DFT results

At the r²SCAN level, the Ca-Sn compound CaSn7 in Fm-3m, cubic shows a C_abs/V of a small sphere in water (400–700 nm) of 5.4 μm²/μm³ and a C_abs/V of a small sphere in water (700–1350 nm) of 1.1 μm²/μm³.